Formula, Symmetry, Method, Result
Zr2Co3Ge, P63/mmc, r²SCAN, plasma frequency 2.21 eV; Fermi velocity vF (rms) 1.88 ×10⁵ m/s; ρ0λ product 20.4 ×10⁻¹⁶ Ω m²; minimum unscreened plasma frequency 1.94 eV; largest principal value of ωp 2.67 eV; product of bulk resistivity and mean free path (ρ0λ) along the optimal axis 14.3 ×10⁻¹⁶ Ω m²
Sc6IrZn3, P21/m, r²SCAN, plasma frequency 1.66 eV; Fermi velocity vF (rms) 1.81 ×10⁵ m/s; ρ0λ product 36.2 ×10⁻¹⁶ Ω m²; minimum unscreened plasma frequency 1.44 eV; largest principal value of ωp 1.87 eV; product of bulk resistivity and mean free path (ρ0λ) along the optimal axis 29.8 ×10⁻¹⁶ Ω m²
cubic strontium nickelate, "Pm-3m, cubic", r2SCAN+U, plasma frequency 3.52 eV; Fermi velocity vF (rms) 3.31 ×10⁵ m/s; ρ0λ product 14.8 ×10⁻¹⁶ Ω m²; degree of transport spin polarisation 100 %
rhombohedral Ba4TiIr3O12, "R-3m, rhombohedral", r²SCAN, plasma frequency 0.99 eV; Fermi velocity vF (rms) 1.24 ×10⁵ m/s; ρ0λ product 65.0 ×10⁻¹⁶ Ω m²; minimum unscreened plasma frequency 0.93 eV; largest principal value of ωp 1.11 eV; product of bulk resistivity and mean free path (ρ0λ) along the optimal axis 55.4 ×10⁻¹⁶ Ω m²
monoclinic NiCoTe4, "P2/m, monoclinic", r2SCAN+rVV10, plasma frequency 3.92 eV; Fermi velocity vF (rms) 6.18 ×10⁵ m/s; ρ0λ product 21.3 ×10⁻¹⁶ Ω m²; minimum unscreened plasma frequency 2.92 eV; largest principal value of ωp 4.44 eV; product of bulk resistivity and mean free path (ρ0λ) along the optimal axis 17.2 ×10⁻¹⁶ Ω m²
tetragonal Mg2Ag2Zn5Al, "P4/mbm, tetragonal", r²SCAN, plasma frequency 5.94 eV; Fermi velocity vF (rms) 9.19 ×10⁵ m/s; ρ0λ product 14.2 ×10⁻¹⁶ Ω m²; minimum unscreened plasma frequency 4.76 eV; largest principal value of ωp 7.78 eV; product of bulk resistivity and mean free path (ρ0λ) along the optimal axis 9.33 ×10⁻¹⁶ Ω m²
orthorhombic Ca2Au9Zn2Sn, "C222, orthorhombic", r²SCAN, plasma frequency 4.06 eV; Fermi velocity vF (rms) 5.66 ×10⁵ m/s; ρ0λ product 19.3 ×10⁻¹⁶ Ω m²; minimum unscreened plasma frequency 3.74 eV; largest principal value of ωp 4.30 eV; product of bulk resistivity and mean free path (ρ0λ) along the optimal axis 17.5 ×10⁻¹⁶ Ω m²
Ta4AuC2S, P-6m2, r²SCAN, plasma frequency 3.99 eV; Fermi velocity vF (rms) 5.65 ×10⁵ m/s; ρ0λ product 18.4 ×10⁻¹⁶ Ω m²; minimum unscreened plasma frequency 2.72 eV; largest principal value of ωp 4.49 eV; product of bulk resistivity and mean free path (ρ0λ) along the optimal axis 14.5 ×10⁻¹⁶ Ω m²
trigonal HfZrBiP, "P-3m1, trigonal", r²SCAN, plasma frequency 2.39 eV; Fermi velocity vF (rms) 4.40 ×10⁵ m/s; ρ0λ product 43.1 ×10⁻¹⁶ Ω m²; minimum unscreened plasma frequency 2.20 eV; largest principal value of ωp 2.48 eV; product of bulk resistivity and mean free path (ρ0λ) along the optimal axis 39.6 ×10⁻¹⁶ Ω m²
tetragonal Ta2NbV, "P4/mmm, tetragonal", r²SCAN, plasma frequency 5.27 eV; Fermi velocity vF (rms) 3.85 ×10⁵ m/s; ρ0λ product 7.45 ×10⁻¹⁶ Ω m²; minimum unscreened plasma frequency 4.52 eV; largest principal value of ωp 5.61 eV; product of bulk resistivity and mean free path (ρ0λ) along the optimal axis 6.60 ×10⁻¹⁶ Ω m²
orthorhombic SrMg6In6, "Immm, orthorhombic", r²SCAN, plasma frequency 4.70 eV; Fermi velocity vF (rms) 8.07 ×10⁵ m/s; ρ0λ product 19.1 ×10⁻¹⁶ Ω m²; minimum unscreened plasma frequency 4.01 eV; largest principal value of ωp 5.10 eV; product of bulk resistivity and mean free path (ρ0λ) along the optimal axis 16.3 ×10⁻¹⁶ Ω m²
orthorhombic PrFeSi2, "Cmcm, orthorhombic", r²SCAN, plasma frequency 1.90 eV; Fermi velocity vF (rms) 2.58 ×10⁵ m/s; ρ0λ product 38.9 ×10⁻¹⁶ Ω m²; minimum unscreened plasma frequency 1.83 eV; largest principal value of ωp 1.97 eV; product of bulk resistivity and mean free path (ρ0λ) along the optimal axis 36.5 ×10⁻¹⁶ Ω m²